Computed values

SrAlSn3 [I4mm] was studied in rev-vdW-DF2 (remark: doubtful: this method may have relaxed the cell to another structure than the given one), where its cell volume (10 atoms) equals 297.7 Å³ and its volume per atom equals 29.77 Å³.

Within PET-MAD-S 1.6 (machine-learned potential), Na2FBr [Pmmn] is found to have a unit cell volume (Z = 2) of 154.3 Å³ and a volume per atom of 19.29 Å³.

IrNiSi [Amm2] was studied in MACE-MPA-0 (machine-learned potential), where its cell volume V (Z = 6) equals 231.7 Å³ and its volume per atom equals 12.87 Å³.

calcium zirconium trioxide [R-3] was studied in r2SCAN+rVV10, where its volume of the unit cell (hexagonal axes, Z = 6) equals 406.1 Å³.

FeAu5Ag2 [I4/mmm] was studied in SevenNet-0 (machine-learned potential), where its volume of the unit cell equals 277.9 Å³ and its number of formula units Z equals 2.

GaAl2Sb3 [P63mc] was studied in MS-B86bl, where its unit cell volume equals 358.0 Å³ and its number of atoms in the cell equals 12.

Within PET-OMAD-S (machine-learned potential), CuPt [P-6m2] is found to have a volume of the conventional unit cell of 26.81 Å³ and a number of formula units Z of 1.

Within SG4, Ti2VSi2Ge [Cmmm] is found to have a conventional cell volume of 168.5 Å³ and a number of formula units Z of 2.

Hf2CSi [Imm2] was studied in PBEsol, where its volume of the unit cell (8 atoms) equals 114.1 Å³.

In2Ga3As4Sb [R3m] was studied in PET-MAD-S 1.6 (machine-learned potential), where its conventional cell volume (hexagonal axes, 30 atoms) equals 789.3 Å³.

Mg5Sc3 [Cmmm] was studied in HSE06, where its unit cell volume equals 369.7 Å³ and its number of formula units Z equals 2.

In6PAs3Sb2 [P3m1] was studied in PET-OMat-S (machine-learned potential), where its unit-cell volume (Z = 1) equals 376.7 Å³ and its volume per atom equals 31.39 Å³.

Within r2SCAN, RbNiFeF7 [P4mm] is found to have a unit-cell volume of 145.2 Å³ and a number of atoms in the cell of 10.

ScAl [I-4] was studied in r2SCAN, where its unit cell volume (104 atoms) equals 2004 Å³.

CeOs4P12 [Im-3] was studied in HSE06, where its unit-cell volume (Z = 2) equals 521.9 Å³.

Within r2SCAN, ScInF6 [R-3] is found to have a unit cell volume (hexagonal axes) of 368.4 Å³ and a number of formula units Z of 3.

Ga3VO7 [R3m] was studied in r2SCAN, where its unit cell volume (hexagonal axes) equals 391.7 Å³, its number of formula units Z equals 3 and its volume per atom equals 11.87 Å³.

Within PBEsol, NaBrCl2 [R-3m] is found to have a unit-cell volume (hexagonal axes) of 307.4 Å³, a number of formula units Z of 3 and a volume per atom of 25.61 Å³.

V7Ga3H2 [Cmmm] was studied in r2SCAN, where its unit cell volume (24 atoms) equals 277.2 Å³ and its volume per atom equals 11.55 Å³.

CrMn3 [P4/mmm] was studied in r2SCAN, where its unit cell volume (4 atoms) equals 58.36 Å³.

Within LDA, AgHg2AlO4 [I-42m] is found to have a cell volume V (16 atoms) of 226.6 Å³.

K8FeSb7S16 [P-1] was studied in r2SCAN+rVV10, where its volume of the unit cell (64 atoms) equals 1827 Å³.

Within LDA, D022 NbPd3 [I4/mmm] is found to have a unit cell volume (Z = 2) of 116.7 Å³ and a volume per atom of 14.59 Å³.

Within r2SCAN+rVV10, Cd2SnGeAs4 [I-4] is found to have a unit cell volume (16 atoms) of 422.9 Å³.